Calculated properties

amorphous niobium titanium oxide (Ti/(Nb+Ti) = 0.5) by r2SCAN+rVV10 (remark: a learned potential made the glass) → density ρ 4.28 g/cm3
La2RuAgIn (space group P21/m) by DFT-r2SCAN → ε″ (interband, 0.5 eV) 76, ε″ (interband, 0.75 eV) 47, ε″ (interband, 1 eV) 36, ε″ (interband, 1.25 eV) 30, ε″ (interband, 1.5 eV) 27, ε″ (interband, 2 eV) 20
Hf6As2S (space group C2/m) by DFT-r2SCAN → mean Bader basin volume V_Bader of Hf 17.8 Å³, mean Bader basin volume V_Bader of As 23.3 Å³, mean Bader basin volume V_Bader of S 19.6 Å³
BaTmCo4O7 (space group P1) by r2SCAN+U → conduction-band effective mass along b 7.6 m_0, me* (⊥ bc) 11 m_0
LaVN3 (space group P1) by DFT-r2SCAN → linear pressure coefficient of Eg 23.3 meV/GPa, theoretical bandgap volume deformation potential αV -2.71 eV, B 116 GPa
SrAg3Si (space group P4/nmm) by DFT-r2SCAN → ε″ (interband, 0.5 eV) 19, ε″ (interband, 0.75 eV) 13, ε″ (interband, 1 eV) 13, ε″ (interband, 1.25 eV) 20, ε″ (interband, 1.5 eV) 20, ε″ (interband, 2 eV) 20
TlInGe2Br8 (space group P-1) by r2SCAN+rVV10 → depth of the monolayer conduction band minimum below the vacuum level 3.94 eV, out-of-plane distance between a layer's outermost nuclei 5.82 Å, bulk interlayer spacing 7.45 Å, min. interlayer contact length 3.42 Å
Zr2Rh3Cu4 (space group C2/m) by DFT-r2SCAN → mean atomic volume 14 Å^3/atom
W2(PO4)3 (space group P2_1/c) by r2SCAN+U → energy separation to the next valence band of the same spin 0.00 eV
Mn(OH)Br (space group P6_3mc) by r2SCAN+U+rVV10 → O–H nearest-neighbor distance 0.97 Å, Mn–O nearest-neighbor distance 2.19 Å, H–Br nearest-neighbor distance 2.70 Å
TlLaBr (space group P-3m1) by r2SCAN+rVV10 shifted to the HSE06 gap → refractive index in the long-wavelength limit 3.52, high-frequency dielectric constant 12.4, refractive index n (λ = 589 nm) 3.97, optical birefringence (λ → ∞) 0.361, double refraction for 589 nm light 0.532, direct optical absorption onset E_onset at 1 μm⁻¹ 1.37 eV
Rb (space group Fm-3m) by DFT-r2SCAN → fraction of daylight transmitted by a 10-nm-thick film 94 %, interband ε2 averaged over 800–2500 nm 0.17